formula; space group; method; remark; net magnetic moment per formula unit [μB]
RhNi7 intermetallic; #225; PBEsol+SOC; -; 5.00
Zr5AlSn3; P63/mcm; r2SCAN; -; 0.00
titanium triselenide; #11; r²SCAN+D4; -; 0.00
NiZrSiP; #129; r2SCAN; -; 0.33
CsGeSe2; C2/m; r²SCAN+rVV10; -; 0.00
TiAl3-type Pt3V; -; rVV10; in its own antiferromagnetic order; 0.00
spinel mercury chromium sulfide; -; r²SCANh; -; 6.00
calcium peroxide; #15; r2SCAN; -; 0.00
manganese palladium phosphide (MnPd5P); #123; r2SCAN; -; 4.64
Co2AuCu2In intermetallic; #156; MS-B86bl; another spin order may be lower; 3.00
Fe3V2CrO8; R-3m; PBE+U; another spin order may be lower; 18.00
SrLuTcH6; F-43m; r2SCAN; -; 0.00